{"formula": "GaAcO", "sg": "No. 63", "xc": "r2SCAN+rVV10", "magnetic moment [μB per formula unit]": 0.00}
{"formula": "UKS3", "sg": "No. 221", "xc": "r2SCAN+rVV10", "magnetic moment [μB per formula unit]": 0.00}
{"formula": "TlAg2La3", "sg": "No. 164", "xc": "r2SCAN", "magnetic moment [μB per formula unit]": 0.44}
{"formula": "Y2Cu2Si3", "sg": "Cmcm", "xc": "r2SCAN", "magnetic moment [μB per formula unit]": 0.00}
{"formula": "CrFeO3", "sg": "No. 148", "xc": "r2SCAN+U", "magnetic moment [μB per formula unit]": 2.0}
{"formula": "KCuZrTe3", "sg": "P21/m", "xc": "r2SCAN", "magnetic moment [μB per formula unit]": 0.00}
{"formula": "Ag16Mg7PdSi8Se32", "sg": "P1", "xc": "HSEsol", "magnetic moment [μB per formula unit]": 0.00}
{"formula": "Ni6PtFe", "sg": "No. 63", "xc": "PBE", "remark": "another spin order may be lower", "magnetic moment [μB per formula unit]": 7.05}
{"formula": "Hg2MnAs2O9", "sg": "I4cm", "xc": "PBE+U", "remark": "another spin order may be lower", "magnetic moment [μB per formula unit]": 3.00}
{"formula": "BiCuMgK3O6", "sg": "No. 5", "xc": "r2SCAN", "remark": "another spin order may be lower", "magnetic moment [μB per formula unit]": 1.00}
{"formula": "CsSmSe2", "sg": "No. 166", "xc": "HISS", "remark": "other calculations of this phase find no net moment", "magnetic moment [μB per formula unit]": 5.0}
{"formula": "Y6Se3S2", "sg": "No. 166", "xc": "r2SCAN", "magnetic moment [μB per formula unit]": 0.00}
{"formula": "V3HfInRb2O12", "sg": "No. 198", "xc": "r2SCAN+U", "magnetic moment [μB per formula unit]": 0.00}
{"formula": "NiFe2", "sg": "No. 164", "xc": "LDA", "magnetic moment [μB per formula unit]": 0.00}
{"formula": "MoSc2B4", "sg": "No. 44", "xc": "r2SCAN", "magnetic moment [μB per formula unit]": 0.00}
{"formula": "Ga7Ag16SbB8S32", "sg": "No. 82", "xc": "r2SCANh", "magnetic moment [μB per formula unit]": 0.00}
{"formula": "Li4Mn3V(PO4)4", "sg": "Pm", "xc": "r2SCAN+U", "remark": "the magnetic order is undecided", "magnetic moment [μB per formula unit]": 2.00}
{"formula": "YZrPt6", "sg": "P4/mmm", "xc": "r2SCAN", "magnetic moment [μB per formula unit]": 0.00}
{"formula": "MnCa4O5", "sg": "No. 10", "xc": "r2SCAN+U", "magnetic moment [μB per formula unit]": 0.00}
{"formula": "AlTaO4", "sg": "P2/c", "xc": "PBEsol", "magnetic moment [μB per formula unit]": 0.00}
{"formula": "ReMgSr2O6", "sg": "No. 87", "xc": "r2SCAN", "magnetic moment [μB per formula unit]": 1.0}
{"formula": "ZrYO2N", "sg": "No. 33", "xc": "r2SCAN", "magnetic moment [μB per formula unit]": 0.00}
{"formula": "V2NaCsO6", "sg": "No. 139", "xc": "r2SCAN", "magnetic moment [μB per formula unit]": 0.00}
{"formula": "AgCo", "sg": "No. 187", "xc": "WC", "remark": "another spin order may be lower", "magnetic moment [μB per formula unit]": 1.74}